Simulation summary

Crystal	Symmetry	Case	Functional	Remark	Result
K7NbP4	Pmn2_1	-	r2SCAN+rVV10	-	average Bader volume of K 23.0 Å^3; average Bader volume of Nb 16.6 Å^3; average Bader volume of P 44.7 Å^3
quartz-type boron phosphate	P3_121	-	r2SCAN	signs depend on the cell's orientation	piezo coefficient d11 1.0 pC/N; piezo coefficient d14 0.1 pC/N
Tb2AuSb4	P-4m2	-	r2SCAN+rVV10	another defect is cheaper	formation energy E_f of the most favorable swap defect between two different elements 1.34 eV
K2VPN4	I-4	-	r2SCAN	-	energy above the hull (EAH) 0.0 meV/atom; atomization energy per atom 4.49 eV atom⁻¹; mass per unit volume 3.10 g/cm3
NbHf2TaSi4	Pmmm	-	PBEsol	-	E_form -0.43 eV atom⁻¹
TaWSi4	P4/mmm	(110) surface, 6.8 Å film	r2SCAN	-	avg. NN distance rNN 2.570 Å; separation of the film's two opposite outermost atomic planes 4.628 Å; separation of the closest pair of atoms 2.486 Å
Ti3WRu4	Pmmm	-	PET-MAD-S 1.6 (machine-learned potential)	-	VRH shear modulus G 83.90 GPa; isotropic Young's modulus in the Voigt–Reuss–Hill (VRH) scheme 217.1 GPa; Poisson's ratio from the Hill-averaged bulk and shear moduli 0.294; longitudinal acoustic velocity (polycrystalline average) 5.278 km/s; transverse wave speed cT in a polycrystalline solid 2.851 km/s; elastic-constant Debye temperature TD 386.6 K
alpha-tellurium dioxide	-	-	r2SCAN	-	NLO coefficient d_powder 0.00 pm/V; maximum second-order NLO coefficient d for co-polarized fundamental and SH waves 0.00 pm/V